Calculated properties

Within BEEF-vdW, LuCuO2 [P63/mmc, #194] is found to have a volume of the conventional unit cell (8 atoms) of 121.6 Å³ and a volume per atom of 15.20 Å³.
Within r2SCAN+SOC, Y2CuGa [P4/mmm, #123] is found to have a volume of the conventional unit cell of 87.39 Å³ and a number of formula units Z of 1.
Lu3CuO6 [P-1] was studied in r2SCAN+U, where its volume of the conventional unit cell equals 122.0 Å³ and its number of atoms in the cell equals 10.
Within Stillinger-Weber (force field), Hg5S3Se2 [Cm] is found to have a volume of the conventional unit cell of 525.5 Å³ and a number of formula units Z of 2.
Au3HfTa3O11 [R-3c, #167] was studied in r2SCAN, where its volume of the conventional unit cell (hexagonal axes, 108 atoms) equals 1354 Å³.
LiB2CN [Pnma, #62] was studied in r2SCAN, where its volume of the conventional unit cell equals 127.8 Å³, its number of atoms in the cell equals 20 and its volume per atom equals 6.390 Å³.
CoWP [Pnma, #62] was studied in PBE, where its volume of the conventional unit cell equals 146.5 Å³ and its number of atoms in the cell equals 12.
Within HISS, CuAl2-type Ta2Ni [I4/mcm, #140] is found to have a volume of the conventional unit cell (12 atoms) of 184.2 Å³.
LaMgIn6 [P4/mmm, #123] was studied in r2SCAN, where its volume of the conventional unit cell equals 206.9 Å³, its number of formula units Z equals 1 and its volume per atom equals 25.86 Å³.
SrCdSiS4 [I-4, #82] was studied in r2SCAN+rVV10, where its volume of the conventional unit cell equals 328.2 Å³ and its number of formula units Z equals 2.
Within PET-OMAD-S (machine-learned potential), antifluorite potassium telluride is found to have a volume of the conventional unit cell of 530.0 Å³ and a number of atoms in the cell of 12.
InSbTeO6 [P312, #149] was studied in r2SCAN0, where its volume of the conventional unit cell (Z = 1) equals 146.4 Å³.
Within SevenNet-l3i5 (machine-learned potential), Pt4Se3S [Pm-3m, #221] is found to have a volume of the conventional unit cell of 145.0 Å³ and a number of formula units Z of 1.
Within r2SCAN+rVV10, Na2ZnCl4 (sodium tetrachlorozincate) [Fd-3m, #227] is found to have a volume of the conventional unit cell (56 atoms) of 1279 Å³ and a volume per atom of 22.84 Å³.
Within BEEF-vdW, SeS2 (selenium disulfide) [C2, #5] (remark: doubtful: it relaxed to a cell whose proportions differ from the given one's by over 8%) is found to have a volume of the conventional unit cell (Z = 2) of 192.6 Å³.
Within r2SCAN, SrWBS5 [Cmme] is found to have a volume of the conventional unit cell of 727.0 Å³ and a number of atoms in the cell of 32.
Within LAK, Nb [Im-3m] is found to have a volume of the conventional unit cell (2 atoms) of 37.90 Å³.
YFBr2 [Immm] was studied in HSE06+D3(BJ), where its volume of the conventional unit cell (Z = 2) equals 220.6 Å³.
Ga2BO3(BO3) [P1, #1] was studied in r2SCAN, where its volume of the conventional unit cell equals 277.0 Å³ and its number of atoms in the cell equals 20.
Within r2SCAN+U, TlCr(SO4)2 [C2/m] is found to have a volume of the conventional unit cell of 340.1 Å³ and a number of formula units Z of 2.
MgBe2As2 [P-3m1, #164] was studied in PET-OMat-S (machine-learned potential), where its volume of the conventional unit cell equals 80.58 Å³, its number of formula units Z equals 1 and its volume per atom equals 16.12 Å³.
Within PBEsol, Hf3Rh3Ni2B [P-62m] is found to have a volume of the conventional unit cell of 125.2 Å³ and a number of atoms in the cell of 9.
Within MACE-MPA-0 (machine-learned potential), BaPbSe2 [P63/mmc, #194] is found to have a volume of the conventional unit cell (8 atoms) of 268.8 Å³.
Within PBE+D3, wurtzite cadmium selenide is found to have a volume of the conventional unit cell of 114.5 Å³ and a number of atoms in the cell of 4.